Compound	Symmetry	Method	Theoretical electronic band gap [eV]
BeAl2Se4	I-4	HSE	3.3